At the r2SCAN with HSE06 band edges level, Mn on Sb's site in Sr3Al3Ge2SbO14 in P321 (remark: further charges may be stable) shows a zero phonon line (electron capture at charge 0) of 3.98 eV, a relaxation energy (electron capture at charge 0) of 0.70 eV, a mean phonon energy (electron capture at charge 0) of 82 meV, a lower bound on the Huang Rhys factor (electron capture at charge 0) of 8.5, a classical barrier to nonradiative capture (electron capture at charge 0) of 3.84 eV and an emission peak if radiative (electron capture at charge 0) of 3.28 eV.
At the r2SCAN with HSE06 band edges level, Mn on Zn's site in wurtzite ZnO in P63mc shows a zero phonon line (hole capture at charge 0) of 1.41 eV, a relaxation energy (hole capture at charge 0) of 0.61 eV, a classical barrier to nonradiative capture (hole capture at charge 0) of 0.27 eV and an emission peak if radiative (hole capture at charge 0) of 0.81 eV.
According to r2SCAN with HSE06 band edges, substitutional beryllium on the boron site (BeB) in triclinic Mg₂B₂O₅ (on the 2i (0.16, 0.12, 0.83) site) (remark: further charges may be stable) has a zero phonon line (electron capture at charge 0) of 4.94 eV, a relaxation energy (electron capture at charge 0) of 1.47 eV, a mean phonon energy (electron capture at charge 0) of 84 meV, a lower bound on the Huang Rhys factor (electron capture at charge 0) of 17.5, a classical barrier to nonradiative capture (electron capture at charge 0) of 2.04 eV and an emission peak if radiative (electron capture at charge 0) of 3.47 eV.
According to r2SCAN with HSE06 band edges, a cadmium self-interstitial (Cdᵢ) in CdBeSe₂ (cadmium beryllium selenide) in Pna2₁, orthorhombic has a zero phonon line (hole capture at charge +1) of 1.84 eV, a relaxation energy (hole capture at charge +1) of 0.37 eV, a mean phonon energy (hole capture at charge +1) of 32 meV, a lower bound on the Huang Rhys factor (hole capture at charge +1) of 11.7, a classical barrier to nonradiative capture (hole capture at charge +1) of 1.44 eV and an emission peak if radiative (hole capture at charge +1) of 1.46 eV.
At the HSE06 level, substitutional carbon on the tin site (CSn) in rutile SnO₂ shows a zero phonon line (electron capture at charge +1) of 1.66 eV, a relaxation energy (electron capture at charge +1) of 1.18 eV, a mean phonon energy (electron capture at charge +1) of 62 meV, a lower bound on the Huang Rhys factor (electron capture at charge +1) of 19.1 and a classical barrier to nonradiative capture (electron capture at charge +1) of 0.05 eV.
At the r2SCAN with HSE06 band edges level, Ba on Cs's site in Cs2LiAl3F12 in R-3m shows a zero phonon line (hole capture at charge 0) of 8.65 eV, a relaxation energy (hole capture at charge 0) of 1.00 eV, a mean phonon energy (hole capture at charge 0) of 47 meV, a classical barrier to nonradiative capture (hole capture at charge 0) of 14.70 eV, an emission peak if radiative (hole capture at charge 0) of 7.65 eV and an emission width at 300 K (hole capture at charge 0) of 0.60 eV.
At the r2SCAN with HSE06 band edges level, barium on the yttrium site (BaY) in Ba₂Y(CO₃)₂F₃ in Pbcn, orthorhombic (remark: further charges may be stable) shows a zero phonon line (electron capture at charge 0) of 5.62 eV, a relaxation energy (electron capture at charge 0) of 1.25 eV, a mean phonon energy (electron capture at charge 0) of 80 meV, a classical barrier to nonradiative capture (electron capture at charge 0) of 3.83 eV, an emission peak if radiative (electron capture at charge 0) of 4.37 eV and an emission width at 300 K (electron capture at charge 0) of 0.78 eV.
According to r2SCAN+rVV10 with HSE06 band edges, sulfur on the indium site (SIn) in In₂Se₂S in C2/m, monoclinic (on the 4i (0.12, 0, 0.44) site) (remark: The perfect crystal gains by a distortion that a defect or a carrier set off in another calculation, so it is probably unstable at 0 K, and these numbers are for the undistorted form) has a zero phonon line (hole capture at charge -1) of 1.03 eV, a relaxation energy (hole capture at charge -1) of 0.48 eV, a mean phonon energy (hole capture at charge -1) of 15 meV, a lower bound on the Huang Rhys factor (hole capture at charge -1) of 32.7, a classical barrier to nonradiative capture (hole capture at charge -1) of 0.16 eV and an emission peak if radiative (hole capture at charge -1) of 0.55 eV.
According to DD-RSH-CAM, a molybdenum interstitial defect (Moᵢ) in Si₂(CN₂)N₂ in Aea2, orthorhombic has a zero phonon line (electron capture at charge +1) of 4.09 eV, a relaxation energy (electron capture at charge +1) of 0.88 eV, a mean phonon energy (electron capture at charge +1) of 92 meV, a classical barrier to nonradiative capture (electron capture at charge +1) of 2.91 eV, an emission peak if radiative (electron capture at charge +1) of 3.21 eV and an emission width at 300 K (electron capture at charge +1) of 0.69 eV.
According to r2SCAN with HSE06 band edges, a vacancy on the germanium sublattice (VGe) in Bi₂GeO₅ in Cmc2₁, orthorhombic has a zero phonon line (hole capture at charge -1) of 1.99 eV and a classical barrier to nonradiative capture (hole capture at charge -1) of 0.06 eV.
At the r2SCAN+rVV10 with HSE06 band edges level, S on Cd's site in MgCd3S4 in P-43m shows a zero phonon line (electron capture at charge +1) of 1.77 eV, a relaxation energy (electron capture at charge +1) of 0.62 eV, a mean phonon energy (electron capture at charge +1) of 25 meV, a classical barrier to nonradiative capture (electron capture at charge +1) of 0.54 eV, an emission peak if radiative (electron capture at charge +1) of 1.15 eV and an emission width at 300 K (electron capture at charge +1) of 0.44 eV.
At the r2SCAN with HSE06 band edges level, a vacancy on the oxygen sublattice (VO) in geikielite (MgTiO₃) in R3̄, rhombohedral (remark: further charges may be stable) shows a zero phonon line (hole capture at charge +1) of 3.61 eV, a relaxation energy (hole capture at charge +1) of 1.14 eV, a mean phonon energy (hole capture at charge +1) of 61 meV, a lower bound on the Huang Rhys factor (hole capture at charge +1) of 18.6, a classical barrier to nonradiative capture (hole capture at charge +1) of 1.34 eV and an emission peak if radiative (hole capture at charge +1) of 2.47 eV.
At the r2SCAN with HSE06 band edges level, an arsenic interstitial defect (Asᵢ) in zircon-type HfSiO₄ (remark: further charges may be stable) shows a zero phonon line (electron capture at charge +3) of 3.94 eV and an emission width at 300 K (electron capture at charge +3) of 0.78 eV.
According to r2SCAN with HSE06 band edges, zinc on the sodium site (ZnNa) in NaZnPO₄ in P2₁/c, monoclinic has a zero phonon line (hole capture at charge 0) of 4.77 eV, a mean phonon energy (hole capture at charge 0) of 56 meV and an emission peak if radiative (hole capture at charge 0) of 3.35 eV.
At the r2SCAN with HSE06 band edges level, substitutional nitrogen on the oxygen site (NO) in Mg₂CdZnO₄ (magnesium cadmium zinc oxide) in I4̄2m, tetragonal shows a zero phonon line (hole capture at charge -1) of 2.20 eV, a relaxation energy (hole capture at charge -1) of 0.58 eV, a mean phonon energy (hole capture at charge -1) of 54 meV, a lower bound on the Huang Rhys factor (hole capture at charge -1) of 10.8, a classical barrier to nonradiative capture (hole capture at charge -1) of 1.12 eV and an emission peak if radiative (hole capture at charge -1) of 1.62 eV.
According to r2SCAN+rVV10 with HSE06 band edges, S on O's site in C4H4CaO6 in C2/c (site 8f at 0.1 0.46 0.8) has a zero phonon line (electron capture at charge +1) of 5.15 eV, a relaxation energy (electron capture at charge +1) of 1.07 eV, a mean phonon energy (electron capture at charge +1) of 114 meV, a classical barrier to nonradiative capture (electron capture at charge +1) of 3.90 eV, an emission peak if radiative (electron capture at charge +1) of 4.08 eV and an emission width at 300 K (electron capture at charge +1) of 0.83 eV.